DFT results

HSE12s gives hexagonal Laves phase Co3Mn2Ge a theoretical band gap Eg of 0.00 eV. SevenNet-0 (machine-learned potential) gives Be5CdS4Te2 [P3m1] a second-order elastic constant C44 of 9.46 GPa, a Poisson's ratio (Voigt–Reuss–Hill average) of 0.373, an isotropic aggregate VP of 4.624 km s⁻¹, an isotropic aggregate VS of 2.082 km s⁻¹ and a Debye temperature (elastic) of 262.1 K. r2SCAN+U gives CdCoPu2O8 [Cmmm] a formation energy relative to the convex hull of 46 meV per atom, a theoretical density of 8.38 g cm⁻³ and a formation energy with SOC of -2.361 eV/atom. DFT (r2SCAN) gives the (0001) surface of MoNiP8 [P-31c] (ending in Ni over P and, on the other side, ending in P over 3 P) an average surface formation energy of 1.05 J m-2 and a tensile surface stress averaged over both faces and all in-plane directions of 2.1 N/m. r2SCAN + SOC gives p-type carriers in ScY3O6 [Ia-3] (remark: The holes are so heavy that they may hop rather than move in bands, which the calculation assumes) a maximum S²σ/τ at 300 K of 13 ×10¹⁰ W/(m K² s), a maximum S²σ/τ at 600 K of 15 ×10¹⁰ W/(m K² s) and a maximum S²σ/τ at 900 K of 16 ×10¹⁰ W/(m K² s). DFT (r2SCAN) gives Ba2SrAs2O8 [R-3m] (remark: has imaginary modes) a high-frequency dielectric constant of 3.25, an index of refraction of 1.80, a birefringence magnitude of 0.026, a R (below Eg) of 0.082, a clamped-ion polarisability of 20.3 Å³ per formula unit and a largest ωLO among the polar modes of 932 cm^-1. hybrid DFT (HSE06) predicts that S on N's site in K-phase YSiO2N [C2/c] (site 8f at 0.1 0.34 0.12) (remark: By its imaginary polar vibration the perfect crystal would distort at 0 K, and these numbers are for the undistorted form) has a (+/-) thermodynamic transition level above the valence band edge of 4.23 eV, a (+/-) thermodynamic transition level below the conduction band edge of 1.54 eV, a (-/3-) thermodynamic transition level above the valence band edge of 4.94 eV and a (-/3-) thermodynamic transition level below the conduction band edge of 0.82 eV. DFT (r2SCAN) gives cobalt mercury selenocyanate (HgCo(SeCN)4) [I-4] an occupation n_2p per N atom of 3.8, an occupied N 2p band center relative to the valence band maximum of -4.57 eV, an occupation n_4p per Se atom of 4.2 and an occupied Se 4p band center relative to the valence band maximum of -2.18 eV. hybrid DFT (HSE06) gives yttrium oxyselenide (Y2O2Se) [P63/mmc] a high-frequency dielectric constant of 4.89, an index of refraction of 2.21, a birefringence magnitude of 0.006, a R (below Eg) of 0.142 and a clamped-ion polarisability of 11.7 Å³ per formula unit. r2SCAN+U gives UAgLi2Cl8 [P-1] an onset of opposite-spin states below the top of the valence band of 0.00 eV and a spin splitting between the conduction band edges of 0.51 eV. hybrid DFT (HSE06) gives F_O–Va_Ge in alpha-quartz germanium oxide [P3121] (remark: F_O–v_Ge(+1) can rearrange into a lower defect; F_O–v_Ge can rearrange into a lower defect) a magnetic moment (q = +1) of 0 μ_B. r2SCAN+rVV10 gives CsCu2I3 [Cmcm] an EFG Vzz (Cs) of 2.46 ×10²¹ V/m², an EFG asymmetry parameter η at the Cs site of 0.35, an absolute value of the nuclear quadrupole coupling constant of cesium of 0.204 MHz, a frequency of the uppermost Cs NQR line of 0.043 MHz, an EFG Vzz (Cu) of -1.52 ×10²¹ V/m² and an EFG asymmetry parameter η at the Cu site of 0.72. r2SCAN+U predicts that LaW8O24 [I4/mmm] has a volume per atom of 13.6 Å3/atom. DFT (r2SCAN) predicts that SnInCu2La [P4/nmm] has an occupation n_5d per La atom of 2.2, a mean energy of the filled lanthanum 5d states measured from the Fermi level of -2.07 eV, an occupation n_4f per La atom of 0.1, a mean energy of the filled lanthanum 4f states measured from the Fermi level of -1.59 eV, an occupation n_3d per Cu atom of 9.7 and a mean energy of the filled copper 3d states measured from the Fermi level of -3.14 eV. DFT (r2SCAN) predicts that Sc2PO [R-3m] has a bulk elastic modulus of 130 GPa. DFT (r2SCAN) predicts that Ni7Mn2Y3 [R-3m] has an EFG Vzz (Mn) of -4.50 ×10²¹ V/m², an EFG asymmetry parameter η at the Mn site of 0.00, an absolute value of the nuclear quadrupole coupling constant of manganese of 35.9 MHz and a frequency of the uppermost Mn NQR line of 10.8 MHz.